Computed values

Co2GeTa4Se12 in C2/m by r²SCAN+rVV10 -> formation enthalpy -0.69 eV/atom
C20H14MnO10 in P-1 by r²SCAN+rVV10 -> energy above hull (E_hull) 192 meV/atom, cohesive energy per atom 5.37 eV/atom, density ρ 1.86 g/cm^3
BaWTeO5F2 in P21/c, S incorporated on the F sublattice, at (0.0, 0.67, 0.97) on a 4e lattice site by r²SCAN with HSE06 band edges (remark: further charges may be stable) -> zero-phonon line for electron capture in charge state 0 2.32 eV, Franck–Condon relaxation energy on electron trapping by the 0 charge state 0.97 eV, average phonon energy for electron capture in charge state 0 54 meV, S (Huang–Rhys, lower bound) for e⁻ capture at q = 0 17.8, classical energy barrier to non-radiative electron capture by the defect in charge state 0 0.48 eV, vertical emission energy for radiative electron capture by the 0 state 1.36 eV
Ge0.875Sn0.125/Si0.25Ge0.625Sn0.125 heterostructure on Ge0.9Sn0.1(001) by HSE06+SOC -> conduction-band offset (Si0.25Ge0.625Sn0.125 minus Ge0.875Sn0.125) 0.260 eV, valence-band offset (Ge0.875Sn0.125 minus Si0.25Ge0.625Sn0.125) 0.177 eV, theoretical energy gap of Ge0.875Sn0.125 0.280 eV, theoretical energy gap of Si0.25Ge0.625Sn0.125 0.718 eV
Ni2Si3 in P63/mmc, with the lattice vectors of Pt2Si3 by DFT (PBEsol) -> lowest ω_opt(Γ) (< 0 if imaginary) 50.11 cm⁻¹
CrPd5As in P4/mmm by r2SCAN meta-GGA -> partial DOS of Cr 3d states at E_F per eV and Cr atom 1.33, partial DOS of Pd 4d states at E_F per eV and Pd atom 0.29, partial DOS of As 4s states at E_F per eV and As atom 0.084, partial DOS of As 4p states at E_F per eV and As atom 0.30
TlCoScF6 in C2/m by r²SCAN+U -> V/N 16.9 Å³ per atom
RbB6 in Pm-3m by r2SCAN meta-GGA -> lightness in the CIE L*a*b* color space 31, CIE 1976 a* coordinate 51, CIELAB b* -27, CIELAB chroma C* 58
Tl2HgGeTe4 in I-42m by r²SCAN+rVV10 (remark: without LO-TO splitting) -> highest phonon wavenumber at q = 0 (without LO–TO splitting) 216 cm⁻¹
NaEuMnH6 in F-43m by r2SCAN meta-GGA -> NN Mn–H separation 1.64 Å, NN Eu–H separation 2.56 Å, NN Na–H separation 2.56 Å
Na2TlPuBr8 in P2/m by r²SCAN+rVV10 -> electron effective mass for density of states calculations 0.71 m₀, CB effective density of states at 300 K 1.5e+19 cm^-3, energy offset of the next same-spin conduction band 0.57 eV, m*_DOS,h 20 m₀, effective density of states in the valence band at 300 K 2.2e+21 cm^-3, separation of the two highest valence bands in the VBM spin channel 0.10 eV
Ag25Bi3O18 in P-3, C on O's site, site 6g at 0.08 0.17 0.7, in equilibrium with the phases into which the crystal would decompose by r²SCAN with HSE06 band edges (remark: further charges may be stable) -> E_form at the VBM (q = +2) 4.86 eV